Calculated properties

formula & symmetry & method & cohesive energy Ec including the spin-orbit interaction [eV/atom] \\
\hline
Na4OsO5 & I4 & DFT (r2SCAN) & 4.19 \\
KMgIrH6 & P312 & DFT (r2SCAN) & 2.99 \\
CuTaF6 & R-3 & DFT (r2SCAN) & 4.99 \\
Na2CaHfH8 & I-4 & DFT (r2SCAN) & 2.84 \\